According to PET-OMat-S (machine-learned potential), hexagonal RuNiSi (space group P$\bar{6}$2m) has a cell volume V of 112.6 Å³ and a number of atoms in the cell of 9.

At the LDA level, MnFe2Ni (space group P4/mmm) (remark: doubtful) shows a volume of the unit cell (Z = 1) of 40.04 Å³ and a volume per atom of 10.01 Å³.

According to HSE06, tetragonal Y$_2$CoNi (space group P4/mmm) has a volume of the conventional unit cell of 81.09 Å³, a number of formula units Z of 1 and a volume per atom of 20.27 Å³.

According to SevenNet-0 (machine-learned potential), tetragonal KLaHf$_2$O$_6$ (space group I$\bar{4}$2m) has a volume of the unit cell of 276.2 Å³, a number of atoms in the cell of 20 and a volume per atom of 13.81 Å³.

According to PET-OMAD-S (machine-learned potential), cubic IrRh$_3$In$_4$ (space group Im$\bar{3}$m) has a conventional cell volume (Z = 2) of 260.9 Å³.

At the GGA-PBE level, Ti3HfCN3 (space group Amm2) shows a cell volume V (Z = 2) of 165.5 Å³.

According to r2SCAN+U, tetragonal Zn$_3$FeO$_4$ (space group P$\bar{4}$m2) has a unit cell volume of 95.76 Å³, a number of atoms in the cell of 8 and a volume per atom of 11.97 Å³.

At the r²SCAN level, Ca4MgCu (space group F-43m) shows a volume of the conventional unit cell (96 atoms) of 3091 Å³ and a volume per atom of 32.20 Å³.

According to N12-SX, rhombohedral K$_2$Rb$_2$CdP$_2$ (space group R3m) has a unit-cell volume (hexagonal axes) of 792.6 Å³, a number of formula units Z of 3 and a volume per atom of 37.74 Å³.

According to r²SCAN, WReC (space group P63/mmc) has a conventional cell volume (12 atoms) of 144.7 Å³ and a volume per atom of 12.06 Å³.

According to r2SCAN+rVV10, tetragonal Ta$_8$W$_3$Re$_5$Se$_2$ (space group P4mm) has a unit-cell volume (18 atoms) of 304.6 Å³ and a volume per atom of 16.92 Å³.

At the LDA level, rhombohedral ordered Ga$_{0.5}$Al$_{0.5}$As (space group R3m) shows a unit cell volume (hexagonal axes) of 534.4 Å³ and a number of atoms in the cell of 24.

According to GGA-PBEsol, trigonal CdMg$_7$S$_5$Se$_3$ (space group P3m1) has a cell volume of 386.0 Å³, a number of atoms in the cell of 16 and a volume per atom of 24.13 Å³.

At the GGA-PBEsol level, orthorhombic In$_4$S$_4$TeSe (space group Imm2) shows a unit-cell volume of 616.1 Å³ and a number of formula units Z of 2.

At the r²SCAN level, orthorhombic ordered FeGa$_{0.5}$Al$_{0.5}$ (space group Pmmm) shows a cell volume V of 207.5 Å³ and a number of atoms in the cell of 16.

At the HSE06 level, W2Nb2CN (space group P3m1) shows a conventional cell volume of 77.71 Å³, a number of atoms in the cell of 6 and a volume per atom of 12.95 Å³.

At the optPBE-vdW level, rhombohedral Sn$_3$SeS$_5$ (space group R3) shows a unit cell volume (hexagonal axes, Z = 3) of 671.1 Å³.

At the SevenNet-l3i5 (machine-learned potential) level, chalcopyrite AgGaTe$_2$ shows a unit-cell volume of 507.9 Å³, a number of formula units Z of 4 and a volume per atom of 31.74 Å³.

At the SCAN level, NbTi (space group Pm-3m) shows a unit cell volume (2 atoms) of 34.39 Å³.

At the PET-MAD-S 1.6 (machine-learned potential) level, rhombohedral HfNCl (space group R$\bar{3}$m) shows a unit cell volume (hexagonal axes, Z = 6) of 322.4 Å³.

At the r²SCAN level, Ra2Pt3O8 (space group C2/m) shows a unit cell volume of 415.2 Å³ and a number of atoms in the cell of 26.

According to r²SCAN, monoclinic ordered Mg$_{0.75}$Zn$_{0.25}$O (space group C2/m) has a conventional cell volume of 902.4 Å³, a number of atoms in the cell of 96 and a volume per atom of 9.400 Å³.

At the r2SCAN-L level, KBaMo6Te6 (space group P-6) shows a unit cell volume (Z = 1) of 374.5 Å³.

According to HSE06, orthorhombic Cs$_3$AgF$_4$ (space group Immm) has a unit cell volume of 402.9 Å³, a number of formula units Z of 2 and a volume per atom of 25.18 Å³.